r2SCAN+rVV10 predicts that Ag2AsPS4 (space group P1) has an elastic constant (C45) of -9.8 GPa, an elastic constant (C46) of 4.6 GPa and an elastic constant (C56) of 4.4 GPa.
r2SCAN gives LaNi5B2 (space group Immm) an elastic constant (C44) of 52.4 GPa, an elastic constant (C55) of 121 GPa and an elastic constant (C66) of 87.1 GPa.